MnAl2 (space group P4/mmm, #123), using the MnGa2 cell parameters
functional: PBEsol+DMFT
largest long-lived d-shell local moment in the paramagnetic state: 1.265 μ_B
largest equal-time local magnetic moment of any d shell: 2.255 μ_B
ratio of the quasiparticle effective mass to the band mass: 2.756

NaCrF6 (space group Fm-3m, #225)
functional: PBEsol+DMFT
largest long-lived d-shell local moment in the paramagnetic state: 0.988 μ_B
largest equal-time local magnetic moment of any d shell: 1.659 μ_B

tetragonal rutile VO2
functional: PBEsol+DMFT
largest long-lived d-shell local moment in the paramagnetic state: 0.651 μ_B
largest equal-time local magnetic moment of any d shell: 1.573 μ_B
ratio of the quasiparticle effective mass to the band mass: 2.026

Co5Ni2 (space group I4/mmm, #139), pressurized to 2 GPa
functional: PBEsol+DMFT
largest long-lived d-shell local moment in the paramagnetic state: 0.807 μ_B
largest equal-time local magnetic moment of any d shell: 1.615 μ_B
ratio of the quasiparticle effective mass to the band mass: 2.128

PtCo4Ni3 (space group Pmm2), +2% biaxial strain in the (010) plane
functional: PBEsol+DMFT
largest long-lived d-shell local moment in the paramagnetic state: 1.260 μ_B
largest equal-time local magnetic moment of any d shell: 1.754 μ_B
ratio of the quasiparticle effective mass to the band mass: 2.717

Pt10CoNi (space group P2/m, #10)
functional: PBEsol+DMFT
remark: not the ground state
largest long-lived d-shell local moment in the paramagnetic state: 1.881 μ_B
largest equal-time local magnetic moment of any d shell: 2.017 μ_B

Ruddlesden–Popper Sr3V2O7, uniaxial strain ∥ [100]: +2.4%
functional: PBEsol+DMFT
largest long-lived d-shell local moment in the paramagnetic state: 0.527 μ_B
largest equal-time local magnetic moment of any d shell: 1.580 μ_B
ratio of the quasiparticle effective mass to the band mass: 1.794

LaZrNi8B2 (space group P6/mmm, #191), Cu substituting for Ni (Cu_Ni) (12-fold site), substitution level 1/24
functional: PBEsol+DMFT
largest long-lived d-shell local moment in the paramagnetic state: 0.113 μ_B
largest equal-time local magnetic moment of any d shell: 1.044 μ_B